Calculated properties

- diamond cubic Si (#227): time-dependent LDA main EELS peak energy (TDDFT) 16.7 eV